- orthorhombic Ba₃TaP₄ (barium tantalum phosphide) in Pnma, no. 62: r²SCAN+rVV10 N_5d(EF) of Ba in states/(eV·Ba atom) 0.056, N_5d(EF) of Ta in states/(eV·Ta atom) 0.25, N_3p(EF) of P in states/(eV·P atom) 0.10
- Ba2MgAu4Sn3 in P-4m2: r²SCAN N_5d(EF) of Ba in states/(eV·Ba atom) 0.55, N_5d(EF) of Au in states/(eV·Au atom) 0.088, N_5s(EF) of Sn in states/(eV·Sn atom) 0.037, N_5p(EF) of Sn in states/(eV·Sn atom) 0.52
- orthorhombic dimanganese boride: r²SCAN N_3d(EF) of Mn in states/(eV·Mn atom) 0.30, N_2p(EF) of B in states/(eV·B atom) 0.044
- orthorhombic YMgCu intermetallic in Cmcm, no. 63: r²SCAN N_4d(EF) of Y in states/(eV·Y atom) 1.15, N_3d(EF) of Cu in states/(eV·Cu atom) 0.090